Simulation summary

We ran r2SCAN on MnIr$_{3}$ in No. 221 and found that its electric field gradient (EFG) V$_{zz}$ at manganese nuclei is -1.50 ×10²¹ V/m², its electric field gradient asymmetry η at the manganese nucleus is 0.00, its magnitude of e²qQ/h at the Mn site is 12.0 MHz and its highest pure quadrupole resonance frequency of manganese is 3.60 MHz.
When Pt$_{7}$Ge in No. 225 is calculated with r2SCAN, the ε$_{2}$ at 3 eV excluding the intraband (Drude) term is 15 and the ε$_{2}$ at 5 eV excluding the intraband (Drude) term is 6.4.
We ran r2SCAN on the (010) surface of La2RuFeSi4 in Amm2 (10.5 Å film) (remark: doubtful) and found that its magnetization M is 0.19 μB/atom.
When Ti$_{4}$CBi$_{2}$ in No. 139 is calculated with r2SCAN, the modulus of rigidity is 40.1 GPa, the Young's modulus is 104 GPa, the Poisson's ratio (μ) is 0.29, the ρ is 7.90 g/cm3, the bulk modulus is 84.2 GPa and the A$_{U}$ is 1.1.